We ran r²SCAN on Ta2W2As (P4mm) and found that its unit cell volume (Z = 2) is 168.8 Å³ and its volume per atom is 16.88 Å³.

When Mn1 O6 Pb1 Ti2 (P4/mmm) is calculated with PBEsol, the unit cell volume is 115.1 Å³ and the number of formula units Z is 1.

We ran PBEsol on Cl2 H2 K1 Na3 O2 (Pm) and found that its unit cell volume (10 atoms) is 163.8 Å³.

We ran MACE-MPA-0 (machine-learned potential) on Co6 Rh1 (C2/m) and found that its unit cell volume is 161.7 Å³ and its number of formula units Z is 2.

When Al1 Ge1 N3 Zn1 (Pna2$_{1}$) is calculated with r²SCAN, the unit cell volume (Z = 4) is 265.2 Å³.

We ran HSEsol on manganese bismuth telluride (R-3m) and found that its unit cell volume (hexagonal axes, 21 atoms) is 654.1 Å³ and its volume per atom is 31.15 Å³.

We ran PBEsol on C2 Si1 Ta1 (R-3m) and found that its unit cell volume (hexagonal axes, 12 atoms) is 116.2 Å³ and its volume per atom is 9.681 Å³.

When Ac2 Cs3 Se6 Tm1 (C2/m) is calculated with r2SCAN+rVV10, the unit cell volume (24 atoms) is 857.3 Å³.

When gold monoselenide (C2/m) is calculated with BLYP (remark: it relaxed far from the starting structure), the unit cell volume (Z = 4) is 540.6 Å³ and the volume per atom is 67.57 Å³.

We ran PET-OMAD-S (machine-learned potential) on calcium thioaluminate (I422) and found that its unit cell volume is 296.2 Å³ and its number of formula units Z is 2.

When Pd1 Si2 Ti1 (Pmn2$_{1}$) is calculated with PBEsol, the unit cell volume is 112.9 Å³ and the number of formula units Z is 2.

When wurtzite indium(III) phosphide (P6$_{3}$mc) is calculated with SCAN, the unit cell volume is 101.9 Å³ and the number of formula units Z is 2.

We ran PBEsol on Cu3 Pt1 Rh2 (Pm) and found that its unit cell volume (6 atoms) is 76.86 Å³.

We ran LAK on Cu1 Li1 Pd1 (Imma) and found that its unit cell volume (12 atoms) is 191.6 Å³.

When Be2 Ga4 Ge1 O14 Sn2 (P1) is calculated with HSE06, the unit cell volume is 224.7 Å³ and the number of atoms in the cell is 23.

When β-titanium is calculated with PBE, the unit cell volume is 34.53 Å³ and the number of atoms in the cell is 2.

We ran r²SCAN on LaOsN3 (R-3c) and found that its unit cell volume (hexagonal axes) is 362.4 Å³ and its number of atoms in the cell is 30.

We ran PET-OMat-S (machine-learned potential) on Ti3AsSe3 (P63/m) and found that its unit cell volume is 308.0 Å³ and its number of formula units Z is 2.

When CoS (P4/nmm) is calculated with r2SCAN+rVV10, the unit cell volume (Z = 2) is 62.68 Å³.

We ran r²SCAN on Ca1 S4 Zn3 (Cmc2$_{1}$) and found that its unit cell volume is 660.5 Å³ and its number of atoms in the cell is 32.

We ran HSE06 on Al2 In1 P1 Sb2 (Cm) and found that its unit cell volume (12 atoms) is 335.7 Å³.

When Al1 Cu1 (P2$_{1}$/m) is calculated with EAM (force field) (remark: doubtful: it relaxed to a cell whose proportions differ from the given one's by over 8%), the unit cell volume (Z = 2) is 50.97 Å³.

We ran WC on Ca1 Ga2 Se2 Te2 (Cccm) and found that its unit cell volume is 773.1 Å³ and its number of formula units Z is 4.

We ran r2SCAN+rVV10 on Au1 Se1 Sn1 (Pnma) and found that its unit cell volume (Z = 4) is 289.4 Å³.

We ran r²SCAN on Ba3TeO6 (R-3) and found that its unit cell volume (hexagonal axes, 30 atoms) is 512.7 Å³.

We ran PBEsol on Ca2 Cd1 Se4 Zn1 (Fmm2) and found that its unit cell volume is 945.2 Å³ and its number of formula units Z is 4.

When hexagonal zinc(II) selenide is calculated with r²SCAN, the unit cell volume (4 atoms) is 90.97 Å³.

We ran r²SCAN on Be1 N2 O1 Sr3 (P4/mmm) and found that its unit cell volume (7 atoms) is 120.3 Å³ and its volume per atom is 17.19 Å³.

When Al1 As2 B1 (P-4m2) is calculated with PBE+D3, the unit cell volume (4 atoms) is 73.11 Å³.

We ran PET-OMAD-S (machine-learned potential) on P4 Sr1 (P2$_{1}$/c) and found that its unit cell volume (10 atoms) is 245.0 Å³.

We ran r²SCAN on Rb3MgTiBr9 (P63) and found that its unit cell volume is 914.2 Å³ and its number of atoms in the cell is 28.

We ran HSE06 on Cd3HgTe4 (R3m) and found that its unit cell volume (hexagonal axes) is 848.1 Å³ and its number of formula units Z is 3.